Simulation summary

We ran r2SCAN+rVV10 on AuRh2Y6Te3 (C2/m) and found that its real permittivity ε′ at 633 nm is 4.7 and its optical dielectric constant (imaginary part, 633 nm) is 5.1.

We ran r2SCAN with HSE06 band edges on a Mg_{Sc} center in ScAgCaS3 (P21/m) (at the defect's most favorable μ limit) (remark: further charges may be stable) and found that its formation energy (E_F = E_g/2) is -0.30 eV.

We ran DFT-r2SCAN on Y2IrCuGa4 (Amm2) and found that its shear modulus is 57.7 GPa, its Young's modulus of elasticity is 147 GPa, its lateral contraction ratio ν is 0.27, its D_calc is 8.26 g/cm3, its bulk modulus B is 104 GPa and its universal anisotropy index A^U is 0.69.

We ran DFT-HSE06 on AlB2-type MgB2 (P6/mmm) and found that its electronic density of states near the Fermi level (within about 0.4 eV) is 0.190 states/eV per atom.

When AlGeSe (R-3m) is calculated with r2SCAN+rVV10, the E_form is -0.58 eV per atom.

We ran r2SCAN+rVV10 on a Sc2O2S(0001)/cubic ZrO2(111) stack and found that its work of interfacial separation is 2.60 J/m2, its shortest interatomic distance across the interface is 2.07 Å and its interface dipole is -0.75 eV.

When SnAu3Ba4 (Pmm2) is calculated with DFT-r2SCAN, the unscreened Drude ħω_p is 2.61 eV, the minimum principal-axis bare plasma energy ħω_p,min is 1.47 eV, the first (lowest) plasmon energy is 7.25 eV, the −Re(ε)/Im(ε) at a wavelength of 633 nm is 0.24, the solar absorptivity of the opaque material is 51 % and the VLT (10 nm film) is 46 %.

When InPdRuZr (F-43m) is calculated with DFT-r2SCAN, the unscreened Drude ħω_p is 4.49 eV, the first (lowest) plasmon energy is 13.65 eV, the solar absorptivity of the opaque material is 47 %, the VLT (10 nm film) is 25 % and the average interband dielectric loss factor ε″ over the 800–2500 nm band is 25.

When NiEuSi3 (I4mm) is calculated with PET-OMat-S (machine-learned potential), the volume per atom is 16.5 Å^3/atom.

We ran PET-OMat-S (machine-learned potential) on PtCo5 (Cmmm) and found that its volume per atom is 11.7 Å^3/atom.

When IrOsCsP2 (I-4m2) is calculated with DFT-r2SCAN, the N(E_F) is 0.22 per eV per atom.

When Cu2La2O5 (C2/m) (at T = 300 K) is calculated with DFT-r2SCAN, the cubic anharmonic force as a percentage of the harmonic force at classical thermal displacements is 17, the Γ_4ph as a percentage of Γ_total for heat-carrying phonons is 5 and the wave-like tunneling share of κ_L in percent is 6.